Calculated properties

cubic TiNH (F-43m, No. 216), in the ZrNH lattice
functional: HSE
remark: without LO-TO splitting
highest Γ-point phonon frequency: 866 1/cm

rhombohedral Rb2NaVF6 (R-3m, No. 166)
functional: r2SCAN+U
remark: without LO-TO splitting
highest Γ-point phonon frequency: 531 1/cm

Cu2CdGeSe2S2 (Fmm2)
functional: r²SCAN
remark: without LO-TO splitting
highest Γ-point phonon frequency: 340 1/cm

Co2Ag3Ru3 (Amm2)
functional: MACE-MPA-0 (machine-learned potential)
remark: doubtful: it relaxed to a cell whose proportions differ from the given one's by over 8%; without LO-TO splitting
highest Γ-point phonon frequency: 196 1/cm